First-principles data

Formula	Space group	Method	Result
CGe₂Si₉Sn₂	Cm, #8	DFT (r2SCAN)	volume of the unit cell 570.0 Å³; number of formula units Z 2
Ag3F8	P-1	hybrid DFT (HSE06)	volume of the unit cell 171.4 Å³; number of formula units Z 1; volume per atom 15.58 Å³
IrNa₄O₄	C2/m, #12	DFT (r2SCAN)	volume of the unit cell (Z = 2) 253.6 Å³
Hf3Te2Se	C2/m	r²SCAN+D3(BJ)	volume of the unit cell (Z = 4) 560.7 Å³